Simulation summary

We ran EAM (force field) on NiCu₂Co₂ in C2/m and found that its conventional cell volume is 113.3 Å³ and its number of atoms in the cell is 10.

We ran PET-OMAD-S (machine-learned potential) on Hf₅Sr in P2/m and found that its conventional cell volume is 143.5 Å³, its number of atoms in the cell is 6 and its volume per atom is 23.91 Å³.

We ran N12 on ZrHgAg₂Te₄ in I-42m and found that its conventional cell volume (16 atoms) is 534.3 Å³.

When Ni₂YP₂ in I4/mmm is calculated with PET-OMat-S (machine-learned potential), the conventional cell volume is 140.6 Å³ and the number of atoms in the cell is 10.